When GdRuC2 (Cmcm) is calculated with r²SCAN, the local magnetic moment on Gd is 6.97 Bohr magnetons and the local magnetic moment on Ru is -0.26 Bohr magnetons.